| Compound | Space group | Method | Result |
|---|---|---|---|
| IrCo$_{12}$Ga$_{2}$Sn | P4/mmm, #123 | DFT-PBE | unit-cell volume 191.2 Å³; number of formula units Z 1; volume per atom 11.95 Å³ |
| SnBi | I-4m2 | PET-OMat-S (machine-learned potential) | unit-cell volume (Z = 2) 126.9 Å³; volume per atom 31.73 Å³ |
| Ge$_{4}$SeS$_{3}$ | R3m, #160 | rev-vdW-DF2 | unit-cell volume (hexagonal axes, 24 atoms) 527.2 Å³ |
| Al$_{3}$Se$_{2}$S | C2/m, #12 | hybrid DFT (HSE06) | unit-cell volume 643.9 Å³; number of atoms in the cell 24 |